r²SCAN run on KH2PO4 [Fdd2] finished: E_ST(h⁺) = 1.71 eV, single-particle level of the hole polaron measured from the VBM = 3.77 eV
r²SCAN run on Sc2MgCoC [P4/mmm] finished: wavelength at the reflectance minimum = 550 nm, reflectance at the dip minimum = 46 %
r²SCAN run on Cu2CdSnTeS3 [Cm] finished: density = 5.20 g/cc, energy relative to competing phases = 39 meV per atom, atomization energy per atom = 3.34 eV per atom
LDA run on ordered W2Al0.5Ga0.5 [Cmmm] (remark: doubtful: the average over energy may be far from the value at the Fermi level itself, and can even change the other way) finished: average DOS within approximately ±0.4 eV of the Fermi level = 0.651 states/eV per atom
rev-vdW-DF2 run on stannite copper cadmium tin selenide finished: computed largest spacing between adjacent energy levels near the Fermi level = 0.420 eV, computed E_gap (HOMO-LUMO) = 0.000 eV; vs experimental value: band gap 0.89 eV (tetragonal)
r²SCAN+rVV10 run on ordered W0.75Mo0.25S2 [P-6m2], at 600 K finished: a-axis phonon thermal conductivity κ_ph = 87 W m-1 K-1, LTC along the b-axis = 87 W m-1 K-1, lattice part of the thermal conductivity along c = 0.89 W m-1 K-1
r²SCAN+rVV10 run on ordered Ba0.8Sr0.2Br2 [I4/m] finished: formation enthalpy = -2.50 eV per atom
r²SCAN run on Na2HI [P4/nmm] finished: magnitude of C_Q(I) = 33.6 MHz, highest I NQR frequency = 10.1 MHz
HSE06 + spin-orbit coupling run on Mg2HfO4 [Fd-3m], electrons finished: peak τ-scaled power factor σS²/τ at room temperature = 2.6 ×10¹⁰ W/(m K² s), peak τ-scaled power factor σS²/τ at 600 K = 7.2 ×10¹⁰ W/(m K² s), peak τ-scaled power factor σS²/τ at 900 K = 13 ×10¹⁰ W/(m K² s)
r²SCAN run on Ba2Au2Sn [Immm] finished: K_0 = 45 GPa
MACE-MPA-0 (machine-learned potential) run on CsAlTe2 [Immm], at 4 GPa finished: volume = 34.7 A^3/atom
r²SCAN with dielectric-dependent hybrid r²SCAN band edges run on SiO2 on Si(001), abrupt model (remark: the glass was annealed by switching bonds; doubtful; this method missed its lab check) finished: IPE barrier Φ_e = 4.33 eV
PET-OMAD-S (machine-learned potential) run on TiY3N4 [Pm] finished: modulus of rigidity (Hill average) = 45.58 GPa, E_VRH = 123.2 GPa, Poisson's ratio (Hill) = 0.351, aggregate compressional wave velocity V_P = 6.297 km/s, aggregate shear-wave velocity V_S = 3.017 km/s, elastic-constant Debye temperature T_D = 406.3 K
r²SCAN run on Cd2MnReO6 [Fm-3m] (remark: doubtful) finished: average DOS within approximately ±0.2 eV of the Fermi level = 0.433 states/eV per atom, spin polarization near E_F = -2.81 %, largest local spin magnetic moment μ_spin = 3.649 μB
r²SCAN+rVV10 run on Tl2InUTe4 [P2/m] finished: Drude plasma frequency = 1.48 eV, Fermi-surface rms average of v_F = 3.13 ×10⁵ m/s, ρ_0λ product = 81.3 ×10⁻¹⁶ Ω m², smallest intraband plasma frequency = 0.67 eV, largest principal plasma frequency = 2.05 eV, figure of merit ρλ along the optimal transport axis = 43.8 ×10⁻¹⁶ Ω m²
r²SCAN shifted to the HSE06 gap run on AgNb2F11 [Ibam] finished: photon energy at which the direct absorption coefficient reaches 1 μm⁻¹ = 4.17 eV, computed E_onset − E_g = 0.05 eV, photon energy at which the direct absorption coefficient reaches 10 μm⁻¹ = 4.46 eV, linear absorption coefficient (direct transitions, 589 nm) = 0.00 per μm, ideal PCE at 0.5 μm absorber thickness (direct transitions only) = 0.0 %
PBEsol run on YScCd [I4mm] finished: elastic-constant Debye temperature T_D = 212.4 K
r²SCAN + spin-orbit coupling run on Ni12ZnGe3 [P4/mmm] finished: magnetic anisotropy energy density = -0.074 MJ/m³, magnetic anisotropy energy (MAE) = -0.016 meV per magnetic atom, μ₀M_spin = 0.17 T
r²SCAN run on TiIn2Ge [Pmmn] finished: density = 6.77 g/cc, atomization energy per atom = 3.62 eV per atom, DOS at the Fermi level = 0.46 per eV per atom
r²SCAN+rVV10 run on Dy (0001) [P6_3/mmc]/RuAs2 (001) [Pnnm] interface finished: d_min (film–substrate) = 2.69 angstrom, interfacial dipole = -1.41 eV
r²SCAN+U run on FeCrTeO6 [P42nm] finished: volume = 10.6 A^3/atom
r²SCAN run on ZrPd6In5 [Immm] finished: interband contribution to ε_2 at 3 eV = 10, interband contribution to ε_2 at 5 eV = 8.6
r²SCAN run on Sc2PdAl6 [P-3m1] finished: elastic modulus c11 = 177 GPa, elastic modulus c12 = 51.6 GPa, elastic modulus c13 = 72.3 GPa, elastic modulus c33 = 127 GPa, elastic modulus c44 = 28.4 GPa, elastic modulus c14 = -1.4 GPa
r²SCAN+U run on LaMo(PO4)2 [P-3m1] finished: total magnetic moment per atom = 0.00 Bohr magnetons per atom
r²SCAN run on La4Mg3 [I4/mmm] finished: (ρλ)_max (worst transport axis) = 19.7 ×10⁻¹⁶ Ω m²
r²SCAN+rVV10 run on WC (10-10) [P-6m2]/V2Se9 (110) [C2/c] interface (remark: this method failed a lab check: work of separation) finished: work of separation (WoS) = 1.31 J/m2
r²SCAN run on CaPtAl2 [R3m], on the lattice of BaPtAl2 finished: ρ_0λ within the basal plane = 14.76 10⁻¹⁶ Ω m², c-axis resistivity–mean free path product = 14.31 10⁻¹⁶ Ω m²
r²SCAN run on CsSb(SO4)2 [P2_12_12_1] finished: conduction-band effective mass = 1.70 mₑ
SOGGA run on BaGeP2 [I-42d] finished: computed largest spacing between adjacent energy levels near the Fermi level = 0.451 eV, computed E_gap (HOMO-LUMO) = 0.451 eV
r²SCAN+rVV10 run on TiSe2 [R-3m], at 8 GPa finished: average DOS within approximately ±0.2 eV of the Fermi level = 0.293 states/eV per atom, avg. Fermi velocity v_F = 4.896 10⁵ m/s
LDA run on VNbCN [C2/m], at 3 GPa finished: average DOS within approximately ±0.2 eV of the Fermi level = 0.392 states/eV per atom
r²SCAN with HSE06 band edges run on PdSeO4 [C2/c], Cl on O's site, site 8f at 0.02 0.23 0.08 finished: unpaired-spin count for q = +1 = 0.00, unpaired-spin count for q = 0 = 1, unpaired-spin count for q = -1 = 0.00